Calculated properties

Compound; Space group; Theory; Electron count per formula unit in the interstitial region
tetragonal MgHf₈; #139; r2SCAN; 0.15